Simulation summary

- rhombohedral RbSmSe2 (space group R-3m), carriers: both: PBEsol, with HSE06's band energies electrons' density-of-states mass on HSE06's bands 1.30 mₑ, hole mobility from full matrix elements, along the best axis 24 cm²/(V s), hole mobility in the basal plane, where the crystal is tetragonal, trigonal or hexagonal 24 cm²/(V s), hole mobility along c, where the crystal is tetragonal, trigonal or hexagonal 8 cm²/(V s), weighted hole mobility, the mobility times the density-of-states mass to the power 3/2 30 cm²/(V s), momentum relaxation time of holes 8 fs